Simulation summary

[r2SCAN+rVV10] amorphous In69Zn31 oxide (remark: a learned potential made the glass): mass density ρm = 6.63 g cm⁻³
[DFT-r2SCAN] 3R β-CuSCN (R3m) (remark: signs depend on the cell's orientation): electro-optic coefficient r33 = 2.26 pm/V, electro-optic coefficient r13 = -1.68 pm/V, electro-optic coefficient r51 = -1.34 pm/V, electro-optic coefficient r22 = 0.36 pm/V
[DFT-PBEsol] SiC2N4 (Pn-3m), +1% biaxial strain in the (001) plane: calculated minimum direct energy gap = 4.233 eV
[DFT-r2SCAN] Ca2Mn3CuGe4 (P-4m2): calculated energy band gap = 0.0 eV
[PBEsol+DMFT] SrRuGe3 (P63/mmc), (11-20)-oriented surface, 6.1 Å slab: calculated energy band gap = 0.0 eV
[r2SCAN+rVV10] RbCdScCl6 (P-31c): Vzz(Sc) = -0.29 ×10²¹ V/m², ηQ(Sc) = 0.00, absolute value of eQV_zz/h at the scandium nucleus = 1.53 MHz, highest zero-field quadrupole resonance frequency of the Sc nuclei = 0.327 MHz, Vzz(Cl) = -5.95 ×10²¹ V/m², ηQ(Cl) = 0.50
[DFT-r2SCAN] Ba2Pt3ZnSi4 (P-4m2): ratio of absorption cross-section to particle volume for a small sphere suspended in water at wavelengths of 400 to 700 nm = 26 μm²/μm³, ratio of absorption cross-section to particle volume for a small sphere suspended in water at wavelengths of 700 to 1350 nm = 6.4 μm²/μm³
[DFT-r2SCAN] CaNi4As2 (R-3m): mean atomic volume = 15 Å3/atom
[DFT-r2SCAN] PbTi2O6 (C2/m): static dielectric constant = 33
[DFT-r2SCAN] hexagonal LuH3: lutetium 5d density of states at the Fermi energy per eV per lutetium atom = 0.028, lutetium 4f density of states at the Fermi energy per eV per lutetium atom = 0.001, hydrogen 1s density of states at the Fermi energy per eV per hydrogen atom = 0.007
[r2SCAN+rVV10] non-crystalline Al0.52Hf0.24Zr0.16Ti0.08O1.74 (remark: a learned potential made the glass): amorphous limit of thermal conductivity (Cahill–Pohl) at 300 K = 1.1 W m⁻¹ K⁻¹, Cahill–Pohl κ_min(T → ∞) = 1.3 W m⁻¹ K⁻¹, P-wave velocity VP = 5.95 km s⁻¹, shear sound velocity = 3.21 km s⁻¹
[r2SCAN+D3(BJ)-ATM] CuAg2C3N3S3 (Cm), +2.4% biaxial strain in the (001) plane: calculated minimum direct energy gap = 2.558 eV